Simulation summary

Compound  Space group  Theory  Result
tetragonal ordered Hf0.5Zr1.5Rh  P4mm  DFT (r2SCAN)  bulk elastic modulus 145 GPa
tetragonal FeMoV4  P4/mmm  DFT (r2SCAN)  cell volume per atom 13.4 A^3/atom